Q: What does GGA-PBEsol give for Ge3Si2 (#160)?
A: The unit cell volume (hexagonal axes) is 646.9 Å³, the number of atoms in the cell is 30 and the volume per atom is 21.56 Å³.